Task: estimate the r²SCAN result for sulvanite Cu3NbSe4.
Answer: n(Cu 3d) per atom summed over filled states 9.7, copper 3d band centre (filled states only, valence band top at zero) -2.18 eV, n(Nb 4d) per atom summed over filled states 4.2, niobium 4d band centre (filled states only, valence band top at zero) -3.13 eV, n(Se 4p) per atom summed over filled states 4.6 and selenium 4p band centre (filled states only, valence band top at zero) -3.22 eV

Q: What does r²SCAN+rVV10 give for Y2SiBr2 (R-3m)?
A: The n(Y 4d) per atom summed over filled states is 1.9, the n(Si 3p) per atom summed over filled states is 3.3, the silicon 3p band centre (filled states only, valence band top at zero) is -1.29 eV, the n(Br 4p) per atom summed over filled states is 5.4 and the bromine 4p band centre (filled states only, valence band top at zero) is -4.40 eV.

Q: What does r²SCAN give for La2NiAgZn (P21/m)?
A: The n(La 5d) per atom summed over filled states is 2.4, the EF-referenced center of mass of the occupied La 5d partial DOS is -1.85 eV, the n(La 4f) per atom summed over filled states is 0.2, the EF-referenced center of mass of the occupied La 4f partial DOS is -1.54 eV, the n(Ni 3d) per atom summed over filled states is 8.8 and the EF-referenced center of mass of the occupied Ni 3d partial DOS is -1.95 eV.

Q: What does r²SCAN+rVV10 give for GaSeI (Pca21)?
A: The n(Ga 4s) per atom summed over filled states is 1.1, the gallium 4s band centre (filled states only, valence band top at zero) is -7.17 eV, the n(Ga 4p) per atom summed over filled states is 1.7, the n(Se 4p) per atom summed over filled states is 4.4, the selenium 4p band centre (filled states only, valence band top at zero) is -2.91 eV and the n(I 5p) per atom summed over filled states is 5.2.

Task: estimate the r²SCAN+rVV10 result for K4Br2ClF (Imma).
Answer: n(F 2p) per atom summed over filled states 5.8 and fluorine 2p band centre (filled states only, valence band top at zero) -1.67 eV

Task: estimate the r²SCAN+rVV10 result for C6H16CoN10O8 (P-1).
Answer: n(Co 3d) per atom summed over filled states 7.2, cobalt 3d band centre (filled states only, valence band top at zero) -1.74 eV, n(C 2p) per atom summed over filled states 2.0, carbon 2p band centre (filled states only, valence band top at zero) -7.06 eV, n(O 2p) per atom summed over filled states 4.9 and oxygen 2p band centre (filled states only, valence band top at zero) -5.26 eV

Q: What does r²SCAN+rVV10 give for NiC6N2H4Br2 (Pmc21)?
A: The n(Ni 3d) per atom summed over filled states is 8.4, the nickel 3d band centre (filled states only, valence band top at zero) is -2.05 eV, the n(C 2p) per atom summed over filled states is 2.5, the carbon 2p band centre (filled states only, valence band top at zero) is -5.69 eV, the n(N 2p) per atom summed over filled states is 3.4 and the nitrogen 2p band centre (filled states only, valence band top at zero) is -5.25 eV.

Task: estimate the r²SCAN+U result for ZnFe5O8 (I-4m2).
Answer: n(Zn 3d) per atom summed over filled states 9.9, zinc 3d band centre (filled states only, valence band top at zero) -6.14 eV, n(Fe 3d) per atom summed over filled states 5.8, iron 3d band centre (filled states only, valence band top at zero) -6.49 eV, n(O 2p) per atom summed over filled states 5.2 and oxygen 2p band centre (filled states only, valence band top at zero) -4.52 eV